Calculated properties

Cs2Ba2NpO6 in C2/m, No. 12; r2SCAN+U; principal EFG component Vzz at the Cs site: -15.5 ×10²¹ V/m²; η of the EFG at Cs: 0.17; magnitude of the Cs quadrupole coupling constant: 1.28 MHz; highest-frequency Cs NQR line: 0.275 MHz; principal EFG component Vzz at the Ba site: 18.0 ×10²¹ V/m²; η of the EFG at Ba: 0.40
NiTe in R-3m, No. 166, uniaxially strained by -1% along [1-100]; r2SCAN+D3(BJ); average Poisson strain: 0.295 %